Crystal & Space group & System & experimental value & Theory & Remark & Result \\
\hline
Ru2ZnAl3 & P4/mmm & 99Ru Mössbauer spectrum & - & DFT (r2SCAN) & - & Ru isomer shift relative to Ru metal -0.44 mm/s; quadrupole coupling eQV_zz at the Ru site 0.03 mm/s \\
I41/amd HfSiO4(110) on I4/mmm Ca4P2O(001) & - & - & - & r2SCAN+rVV10 with HSE06 band edges & - & valence band offset of HfSiO4 with respect to Ca4P2O -4.59 eV; conduction band offset of HfSiO4 with respect to Ca4P2O 0.661 eV \\
monoclinic Cu2ScGaO4 & C2/c & N at the O position (N_O) & - & the study of a defect (r2SCAN, against HSE06's band edges, with one trapped carrier's self-interaction removed) & - & energy of formation of the defect with the Fermi energy at the gap centre, in the growth limit that favours it 2.92 eV \\
monoclinic Sb3Br2F16 & C2/c & - & Sb3Br2F16 (phase not stated): density = 3.68 g/cm³ (X-ray density, single crystal X-ray diffraction) & r2SCAN+rVV10 & - & E_above_hull 2 meV atom⁻¹; atomization energy per atom 3.39 eV/atom; ρ 4.10 g/cm3; ΔEf with SOC -2.172 eV/atom \\
orthorhombic SrTi3Bi4 & Fmmm & - & - & r2SCAN+rVV10 & - & unscreened Drude plasma frequency ħω_p 2.37 eV; lowest unscreened intraband plasma energy over electric-field directions 0.53 eV; lowest plasmon energy 15.54 eV; plasmonic FOM (−Re ε/Im ε) at 633 nm 0.00; solar absorptance of an opaque sample 48 %; light transmittance τv of a 10 nm layer 27 % \\
triclinic Li2MgGa4Te8 & P1 & - & - & DFT (r2SCAN) & - & bulk modulus 29 GPa \\
K2CeI2Cl4 & C2/m & - & - & hybrid DFT (HSE06) & - & calculated smallest direct band-gap energy Eg,dir 2.30 eV; calculated fundamental gap including spin–orbit effects 1.93 eV; calculated SOC-corrected minimum direct gap 2.00 eV \\
monoclinic Ta2WS6 & C2/m & - & - & hybrid DFT (HSE06) & - & calculated fundamental gap including spin–orbit effects 0.00 eV \\
triclinic CsAg2MnCl6 & P-1 & - & - & hybrid DFT (HSE06) & - & calculated band gap 0.09 eV \\
trigonal K3Br2Cl & P-3m1 & - & - & r2SCAN+rVV10 & - & E(VB) − E(VB−1) 0.00 eV \\
Ba2ZnAl4Si3 & P-4m2 & - & - & DFT (r2SCAN) & - & average Bader volume per Ba atom 25.5 Å3; average Bader volume per Zn atom 22.3 Å3; average Bader volume per Al atom 12.5 Å3; average Bader volume per Si atom 31.7 Å3 \\
rhombohedral MgAl2Se4 & R-3m & - & - & r2SCAN+rVV10 & - & average Bader volume per Mg atom 5.8 Å3; average Bader volume per Al atom 6.6 Å3; average Bader volume per Se atom 37.2 Å3 \\
tetragonal TiNbO4(100) surface & I41md & O termination above TiNbO2, from the bulk band edges & - & hybrid DFT (HSE06) & - & surface electron affinity (EA) 4.28 eV \\
monoclinic Zr4CoNiPt2 & Pm & - & - & hybrid DFT (HSE06) & - & average DOS within approximately ±0.4 eV of the Fermi level 0.559 states/eV per atom; ΔE_mix vs. Pmc21 Zr2CoPt and Pmc21 Zr2NiPt -3.148 meV atom⁻¹ \\
orthorhombic SrSnO3 & Pnma & La on Sr's site, in the growth that favours it most & - & r2SCAN with HSE06 band edges & further charges may be stable & defect formation energy at the valence band maximum (q = +1) -3.12 eV; defect formation energy at the valence band maximum (q = 0) 0.39 eV \\
tetragonal MgRuSn & I4mm & - & - & DFT (r2SCAN) & - & ratio of bulk modulus to shear modulus 1.46; longitudinal sound velocity vL 5.30 km/s; shear-wave speed cs 3.17 km/s; average sound velocity 3.51 km/s; Debye temperature (ΘD) 405 K; κph,min 0.98 W/(m K) \\